Formula; Symmetry; Theory; Energy above the convex hull [meV/atom]; Cohesive energy Ec [eV atom⁻¹]; Crystallographic density Dx [g/cm^3]
AsCuS2; R-3, rhombohedral; r²SCAN; 106; 3.34; 3.94
AlB14K; Imma, orthorhombic; r²SCAN; 0.0; 5.81; 2.78